DFT results

LAK gives ScSbSe3 in P2_1/m, No. 11 a conduction-band effective mass of 0.76 mₑ. DFT-r2SCAN predicts that KBrO3 in R3m has a conduction-band effective mass of 0.78 mₑ. DFT-PBEsol predicts that MgHg2Te3 in Imm2, No. 44 (remark: doubtful: the gap is so narrow that the bands may be inverted) has a conduction-band effective mass of 0.03 mₑ. DFT-r2SCAN predicts that Ca4TiN4 in P-1, No. 2 has a conduction-band effective mass of 0.59 mₑ. r2SCAN+U predicts that CuCo3(PO4)4 in Pm has a conduction-band effective mass of 1.40 mₑ. r2SCAN+rVV10 predicts that C30H24CoN4O8 in P-1, No. 2 has a conduction-band effective mass of 9.30 mₑ. AM05 gives Mg2Pb2Zn3S7 in Cm, No. 8 a conduction-band effective mass of 0.79 mₑ. DFT-r2SCAN predicts that LiTl(SeO4)2 in C2/m has a conduction-band effective mass of 0.56 mₑ. r2SCAN+rVV10 predicts that C2H4N8O6 in P-1, No. 2 has a conduction-band effective mass of 20.00 mₑ. r2SCAN+U gives Mn5O8 in R-3m, No. 166 a conduction-band effective mass of 1.90 mₑ. DFT-r2SCAN gives KCeON in R3m a conduction-band effective mass of 15.00 mₑ. rev-vdW-DF2 gives Mo3S2Se4 in P3m1, No. 156 a conduction-band effective mass of 0.62 mₑ. DFT-r2SCAN predicts that Zn2(BO3)Br in R-3c, No. 167 has a conduction-band effective mass of 0.46 mₑ. r2SCAN+rVV10 predicts that C18H10Cl8CuF4N2S2 in P-1, No. 2 has a conduction-band effective mass of 24.00 mₑ. DFT (LDA) predicts that ordered Na0.5K0.5In0.5Ga0.5F3 in F-43m, No. 216 has a conduction-band effective mass of 0.65 mₑ. r2SCAN+U+rVV10 gives CsPb2TiCl8 in P-1, No. 2 a conduction-band effective mass of 4.00 mₑ.